| crystal | space group | method | result |
|---|---|---|---|
| hexagonal V6Ge2B | P-62m | DFT (r2SCAN) | intraband plasma frequency 2.30 eV; root-mean-square Fermi velocity 2.18 ×10⁵ m/s; ρλ 21.9 ×10⁻¹⁶ Ω m²; minimum plasma energy ħω_p 1.89 eV; maximum Drude plasma frequency 2.96 eV; best-axis ρλ 14.6 ×10⁻¹⁶ Ω m² |
| hexagonal Mo4Fe3 | P6/mmm | DFT (r2SCAN) | intraband plasma frequency 3.33 eV; root-mean-square Fermi velocity 2.45 ×10⁵ m/s; ρλ 12.2 ×10⁻¹⁶ Ω m²; minimum plasma energy ħω_p 3.17 eV; maximum Drude plasma frequency 3.41 eV; best-axis ρλ 11.6 ×10⁻¹⁶ Ω m² |
| rhombohedral Sc4Ru2PdSn | R-3m | DFT (r2SCAN) | intraband plasma frequency 3.86 eV; root-mean-square Fermi velocity 4.43 ×10⁵ m/s; ρλ 16.0 ×10⁻¹⁶ Ω m²; minimum plasma energy ħω_p 3.72 eV; maximum Drude plasma frequency 3.93 eV; best-axis ρλ 15.6 ×10⁻¹⁶ Ω m² |
| cubic La2CoGa6 | Fm-3m | DFT (r2SCAN) | intraband plasma frequency 2.78 eV; root-mean-square Fermi velocity 4.20 ×10⁵ m/s; ρλ 29.1 ×10⁻¹⁶ Ω m² |
| ScRuIrIn | Pmmm | DFT (r2SCAN) | intraband plasma frequency 5.01 eV; root-mean-square Fermi velocity 6.13 ×10⁵ m/s; ρλ 12.2 ×10⁻¹⁶ Ω m²; minimum plasma energy ħω_p 4.78 eV; maximum Drude plasma frequency 5.32 eV; best-axis ρλ 10.7 ×10⁻¹⁶ Ω m² |
| monoclinic La8NiSn2 | C2/m | DFT (r2SCAN) | intraband plasma frequency 1.93 eV; root-mean-square Fermi velocity 2.37 ×10⁵ m/s; ρλ 34.0 ×10⁻¹⁶ Ω m²; minimum plasma energy ħω_p 1.48 eV; maximum Drude plasma frequency 2.28 eV; best-axis ρλ 26.0 ×10⁻¹⁶ Ω m² |
| BaAuF | Cmcm | r2SCAN+rVV10 | intraband plasma frequency 0.48 eV; root-mean-square Fermi velocity 2.10 ×10⁵ m/s; ρλ 481 ×10⁻¹⁶ Ω m²; minimum plasma energy ħω_p 0.30 eV; maximum Drude plasma frequency 0.58 eV; best-axis ρλ 360 ×10⁻¹⁶ Ω m² |
| monoclinic Li2ScIrO6 | P2_1/c | DFT (r2SCAN) | intraband plasma frequency 1.08 eV; root-mean-square Fermi velocity 1.46 ×10⁵ m/s; ρλ 70.1 ×10⁻¹⁶ Ω m²; minimum plasma energy ħω_p 0.68 eV; maximum Drude plasma frequency 1.31 eV; best-axis ρλ 50.1 ×10⁻¹⁶ Ω m² |
| monoclinic Ba2UMg2As4 | C2/m | r2SCAN+rVV10 | intraband plasma frequency 1.07 eV; root-mean-square Fermi velocity 2.41 ×10⁵ m/s; ρλ 111 ×10⁻¹⁶ Ω m²; minimum plasma energy ħω_p 0.12 eV; maximum Drude plasma frequency 1.85 eV; best-axis ρλ 37.5 ×10⁻¹⁶ Ω m² |
| monoclinic Ti2Ni3Pt4 | C2/m | DFT (r2SCAN) | intraband plasma frequency 2.87 eV; root-mean-square Fermi velocity 2.48 ×10⁵ m/s; ρλ 16.4 ×10⁻¹⁶ Ω m²; minimum plasma energy ħω_p 2.63 eV; maximum Drude plasma frequency 2.99 eV; best-axis ρλ 13.9 ×10⁻¹⁶ Ω m² |
| monoclinic Sc3Zr8 | C2/m | DFT (r2SCAN) | intraband plasma frequency 2.99 eV; root-mean-square Fermi velocity 2.30 ×10⁵ m/s; ρλ 13.9 ×10⁻¹⁶ Ω m²; minimum plasma energy ħω_p 2.85 eV; maximum Drude plasma frequency 3.23 eV; best-axis ρλ 12.5 ×10⁻¹⁶ Ω m² |
| Ni3Rh4Si | I4/mmm | DFT (r2SCAN) | intraband plasma frequency 3.78 eV; root-mean-square Fermi velocity 2.89 ×10⁵ m/s; ρλ 10.6 ×10⁻¹⁶ Ω m²; minimum plasma energy ħω_p 3.60 eV; maximum Drude plasma frequency 3.87 eV; best-axis ρλ 10.1 ×10⁻¹⁶ Ω m² |
| monoclinic Y2SnGe | P2_1/m | DFT (r2SCAN) | intraband plasma frequency 3.52 eV; root-mean-square Fermi velocity 5.20 ×10⁵ m/s; ρλ 21.3 ×10⁻¹⁶ Ω m²; minimum plasma energy ħω_p 1.77 eV; maximum Drude plasma frequency 5.26 eV; best-axis ρλ 9.41 ×10⁻¹⁶ Ω m² |
| cubic CaAgAuIn | F-43m | DFT (r2SCAN) | intraband plasma frequency 6.62 eV; root-mean-square Fermi velocity 9.81 ×10⁵ m/s; ρλ 11.5 ×10⁻¹⁶ Ω m² |
| cubic MgZrAuZn | F-43m | DFT (r2SCAN) | intraband plasma frequency 4.91 eV; root-mean-square Fermi velocity 6.66 ×10⁵ m/s; ρλ 13.8 ×10⁻¹⁶ Ω m² |
| monoclinic SnNb4Se8 | C2/m | r2SCAN+rVV10 | intraband plasma frequency 1.90 eV; root-mean-square Fermi velocity 2.60 ×10⁵ m/s; ρλ 37.1 ×10⁻¹⁶ Ω m²; minimum plasma energy ħω_p 0.72 eV; maximum Drude plasma frequency 2.74 eV; best-axis ρλ 18.3 ×10⁻¹⁶ Ω m² |
| tetragonal Sc2MnGa8 | P4/mmm | DFT (r2SCAN) | intraband plasma frequency 4.46 eV; root-mean-square Fermi velocity 6.06 ×10⁵ m/s; ρλ 16.5 ×10⁻¹⁶ Ω m²; minimum plasma energy ħω_p 2.88 eV; maximum Drude plasma frequency 5.07 eV; best-axis ρλ 13.4 ×10⁻¹⁶ Ω m² |
| Ba2Sr4Sb3O2 | I4/mmm | r2SCAN+rVV10 | intraband plasma frequency 1.71 eV; root-mean-square Fermi velocity 2.74 ×10⁵ m/s; ρλ 50.5 ×10⁻¹⁶ Ω m²; minimum plasma energy ħω_p 0.64 eV; maximum Drude plasma frequency 2.04 eV; best-axis ρλ 35.4 ×10⁻¹⁶ Ω m² |
| Sr2PdCu4Ga3 | P-4m2 | DFT (r2SCAN) | intraband plasma frequency 5.08 eV; root-mean-square Fermi velocity 6.50 ×10⁵ m/s; ρλ 12.8 ×10⁻¹⁶ Ω m²; minimum plasma energy ħω_p 3.93 eV; maximum Drude plasma frequency 5.57 eV; best-axis ρλ 10.5 ×10⁻¹⁶ Ω m² |
| tetragonal CrRu2Zn | P4/mmm | DFT (r2SCAN) | intraband plasma frequency 4.80 eV; root-mean-square Fermi velocity 3.80 ×10⁵ m/s; ρλ 9.43 ×10⁻¹⁶ Ω m²; minimum plasma energy ħω_p 3.01 eV; maximum Drude plasma frequency 5.48 eV; best-axis ρλ 7.36 ×10⁻¹⁶ Ω m² |
| orthorhombic BaAgGa2Sn | Imm2 | DFT (r2SCAN) | intraband plasma frequency 4.58 eV; root-mean-square Fermi velocity 7.13 ×10⁵ m/s; ρλ 17.8 ×10⁻¹⁶ Ω m²; minimum plasma energy ħω_p 3.57 eV; maximum Drude plasma frequency 5.36 eV; best-axis ρλ 13.3 ×10⁻¹⁶ Ω m² |
| orthorhombic Y3Si5 | Fdd2 | DFT (r2SCAN) | intraband plasma frequency 2.56 eV; root-mean-square Fermi velocity 3.54 ×10⁵ m/s; ρλ 28.5 ×10⁻¹⁶ Ω m²; minimum plasma energy ħω_p 2.13 eV; maximum Drude plasma frequency 3.12 eV; best-axis ρλ 20.9 ×10⁻¹⁶ Ω m² |
| tetragonal VRuRh2 | P4/mmm | DFT (r2SCAN) | intraband plasma frequency 6.27 eV; root-mean-square Fermi velocity 4.95 ×10⁵ m/s; ρλ 6.84 ×10⁻¹⁶ Ω m²; minimum plasma energy ħω_p 5.94 eV; maximum Drude plasma frequency 6.87 eV; best-axis ρλ 6.21 ×10⁻¹⁶ Ω m² |
| cubic PdIn | P2_13 | DFT (r2SCAN) | intraband plasma frequency 5.38 eV; root-mean-square Fermi velocity 7.86 ×10⁵ m/s; ρλ 14.0 ×10⁻¹⁶ Ω m² |
| hexagonal Ba4Ga5 | P6_3/mmc | DFT (r2SCAN) | intraband plasma frequency 2.42 eV; root-mean-square Fermi velocity 3.77 ×10⁵ m/s; ρλ 34.3 ×10⁻¹⁶ Ω m²; minimum plasma energy ħω_p 2.41 eV; maximum Drude plasma frequency 2.42 eV; best-axis ρλ 32.2 ×10⁻¹⁶ Ω m² |
| orthorhombic ScAu4In | Cmmm | DFT (r2SCAN) | intraband plasma frequency 4.95 eV; root-mean-square Fermi velocity 6.92 ×10⁵ m/s; ρλ 14.9 ×10⁻¹⁶ Ω m²; minimum plasma energy ħω_p 4.53 eV; maximum Drude plasma frequency 5.21 eV; best-axis ρλ 13.8 ×10⁻¹⁶ Ω m² |
| orthorhombic DyFe4Si2 | Pnnm | DFT (r2SCAN) | intraband plasma frequency 3.09 eV; root-mean-square Fermi velocity 3.58 ×10⁵ m/s; ρλ 20.4 ×10⁻¹⁶ Ω m²; minimum plasma energy ħω_p 2.70 eV; maximum Drude plasma frequency 3.38 eV; best-axis ρλ 18.5 ×10⁻¹⁶ Ω m² |
| BaMg9Al3 | C2/m | DFT (r2SCAN) | intraband plasma frequency 4.37 eV; root-mean-square Fermi velocity 7.31 ×10⁵ m/s; ρλ 20.1 ×10⁻¹⁶ Ω m²; minimum plasma energy ħω_p 3.55 eV; maximum Drude plasma frequency 5.46 eV; best-axis ρλ 14.4 ×10⁻¹⁶ Ω m² |
| monoclinic RbV2WO8 | C2/m | r2SCAN+U | intraband plasma frequency 1.34 eV; root-mean-square Fermi velocity 3.94 ×10⁵ m/s; ρλ 108 ×10⁻¹⁶ Ω m²; minimum plasma energy ħω_p 0.00 eV; maximum Drude plasma frequency 1.77 eV; best-axis ρλ 62.1 ×10⁻¹⁶ Ω m² |
| orthorhombic Ba3PdAu3 | Imm2 | DFT (r2SCAN) | intraband plasma frequency 2.74 eV; root-mean-square Fermi velocity 4.11 ×10⁵ m/s; ρλ 30.2 ×10⁻¹⁶ Ω m²; minimum plasma energy ħω_p 2.48 eV; maximum Drude plasma frequency 2.99 eV; best-axis ρλ 27.1 ×10⁻¹⁶ Ω m² |
| MgNiP | P-62m | DFT (r2SCAN) | intraband plasma frequency 3.80 eV; root-mean-square Fermi velocity 4.02 ×10⁵ m/s; ρλ 15.0 ×10⁻¹⁶ Ω m²; minimum plasma energy ħω_p 2.87 eV; maximum Drude plasma frequency 5.18 eV; best-axis ρλ 8.77 ×10⁻¹⁶ Ω m² |
| trigonal TiTaAlC | P-3m1 | DFT (r2SCAN) | intraband plasma frequency 3.36 eV; root-mean-square Fermi velocity 5.02 ×10⁵ m/s; ρλ 23.4 ×10⁻¹⁶ Ω m²; minimum plasma energy ħω_p 1.38 eV; maximum Drude plasma frequency 4.00 eV; best-axis ρλ 16.8 ×10⁻¹⁶ Ω m² |